Calculations on BaSr2AlO (space group P4/mmm) with r2SCAN+rVV10 yield a Fermi-level DOS projected onto Ba 5d orbitals (per eV per Ba atom) of 0.54, a Fermi-level DOS projected onto Sr 4d orbitals (per eV per Sr atom) of 0.26, a Fermi-level DOS projected onto Al 3p orbitals (per eV per Al atom) of 1.07 and a Fermi-level DOS projected onto O 2p orbitals (per eV per O atom) of 0.006.
Calculations on KHC4O4Cl2 (space group P1) with DFT (r2SCAN) (remark: signs depend on the cell's orientation) yield a piezoelectric polarisation per unit strain, e21 of 0.04 C m⁻², a piezoelectric polarisation per unit strain, e22 of 0.03 C m⁻², a piezoelectric polarisation per unit strain, e23 of 0.07 C m⁻², a piezoelectric polarisation per unit strain, e24 of -0.01 C m⁻², a piezoelectric polarisation per unit strain, e25 of -0.02 C m⁻² and a piezoelectric polarisation per unit strain, e26 of 0.03 C m⁻².
Calculations on Cs2SrCd2S4 (space group C2/m) with r2SCAN+rVV10 yield a theoretical energy gap of 2.36 eV.
Calculations on the (010) surface of Ti2NbB4 (space group Immm) (d_slab = 8.1 Å) with v2-sregTM yield a work function of 4.55 eV.
Calculations on Al8C3N4 (space group R-3m) with DFT (r2SCAN) yield a thermal pressure slope ∂Pth/∂T along a at 300 K of 2.0 MPa/K, a compressive thermal stress along b per unit temperature rise in a fixed cell at 300 K of 2.0 MPa/K and a c-axis thermal pressure coefficient at 300 K of 2.9 MPa/K.
Calculations on hollandite KIr4O8 (space group C2/m) with DFT (r2SCAN) yield a potassium 3p occupation number per atom of 6.0, a DOS-weighted average of E − EF over occupied K 3p states of -14.24 eV, an iridium 5d occupation number per atom of 6.8, a DOS-weighted average of E − EF over occupied Ir 5d states of -3.47 eV, an oxygen 2p occupation number per atom of 4.9 and a DOS-weighted average of E − EF over occupied O 2p states of -5.57 eV.
Calculations on PbB2HfSe6 (space group R-3) with MACE-MPA-0 (machine-learned potential) (remark: without LO-TO splitting) yield a highest phonon wavenumber at q = 0 (without LO–TO splitting) of 560 1/cm.
With DFT (r2SCAN), we obtain for SrCaYBiO6 (space group P-1) (T = 300 K) a third- to second-order force ratio F3/F2 in percent at classical thermal displacements of 16, a percent of heat-carrying phonon scattering due to four-phonon processes of 22 and a coherence contribution to lattice thermal conductivity in percent of 24.